Compound & Space group & Method & Result \\
\hline
lithium orthovanadate & #215 & vdW-DF & unit-cell volume (Z = 1) 90.94 Å³ \\
Y2Ge3O9 & P63/m & r²SCAN & unit-cell volume 404.6 Å³; number of formula units Z 2; volume per atom 14.45 Å³ \\
LiLu2TaO6 & #146 & r2SCANh & unit-cell volume (hexagonal axes, 30 atoms) 377.7 Å³ \\
V3W5 & Im-3m & MACE-MPA-0 (machine-learned potential) & unit-cell volume (16 atoms) 242.4 Å³ \\
ReMoO6 & #99 & GGA-PBEsol & unit-cell volume (Z = 1) 108.0 Å³ \\
AgCuZnSiTe4 & #82 & PET-MAD-S 1.6 (machine-learned potential) & unit-cell volume 452.3 Å³; number of formula units Z 2; volume per atom 28.27 Å³ \\
La2InNiB2N2 & #115 & MS0 & unit-cell volume (8 atoms) 115.6 Å³ \\
ordered Zr0.5Ti0.5MoSi2 & #25 & r²SCAN & unit-cell volume 126.2 Å³; number of atoms in the cell 8 \\
Cd2SnPbBi4 & #82 & LDA & unit-cell volume (Z = 2) 584.2 Å³; volume per atom 36.51 Å³ \\
InGaMgO4 & #160 & GGA-PBEsol & unit-cell volume (hexagonal axes) 244.4 Å³; number of formula units Z 3 \\
Ba2MgFe4Sn4 & #63 & GGA-PBE & unit-cell volume (Z = 4) 1066 Å³; volume per atom 24.23 Å³ \\
K3TlLa4Se8 & #166 & r2SCAN+rVV10 & unit-cell volume (hexagonal axes) 1525 Å³; number of atoms in the cell 48 \\
LaAlBi2 & #191 & r2SCAN+rVV10 & unit-cell volume 711.1 Å³; number of atoms in the cell 24; volume per atom 29.63 Å³ \\
LiIrAl2 & #225 & MACE-MPA-0 (machine-learned potential) & unit-cell volume 218.7 Å³; number of formula units Z 4 \\
Lu3Hf4Nb3O20 & #2 & GGA-PBEsol & unit-cell volume 685.2 Å³; number of formula units Z 2 \\
ZnHfO3 & #161 & WC & unit-cell volume (hexagonal axes) 342.4 Å³; number of atoms in the cell 30; volume per atom 11.41 Å³ \\
B20 nickel monosilicide & - & r²SCAN & unit-cell volume 89.00 Å³; number of atoms in the cell 8 \\
Sr2Al3Si & #25 & r²SCAN & unit-cell volume (6 atoms) 159.8 Å³ \\
Cu2ZnIn2Se3S2 & #8 & GGA-PBEsol & unit-cell volume (20 atoms) 446.6 Å³ \\
InGa3Te3S & #156 & MACE-MPA-0+D3(BJ) (machine-learned potential) & unit-cell volume 231.5 Å³; number of formula units Z 1; volume per atom 28.94 Å³ \\
LaRhF6 & #225 & r²SCAN & unit-cell volume (32 atoms) 633.0 Å³ \\
CaPd4Si2 & #136 & r²SCAN & unit-cell volume (Z = 2) 228.6 Å³ \\
Tl3GaF6 & #15 & GGA-PBE & unit-cell volume 763.6 Å³; number of atoms in the cell 40 \\
Zr3NbRu4B8 & Pm & r²SCAN & unit-cell volume (16 atoms) 180.3 Å³; volume per atom 11.27 Å³ \\